Simulation summary

Formula & Space group & Case & Method & Elastic Debye temperature [K] \\
\hline
Li7Nb12N24 & P-1 & on the lattice of Li7Nb12O24 & GGA-PBEsol & 414.9 \\
Cu1 Li1 Zr4 & Cmmm & - & GGA-PBEsol & 333.0 \\